Compound & Symmetry & Method & Intrinsic Seebeck coefficient at 600 K [uV/K] & Intrinsic Seebeck coefficient at 900 K [uV/K] \\
\hline
SiTe & Cm & HSE06+SOC & -215 & -164 \\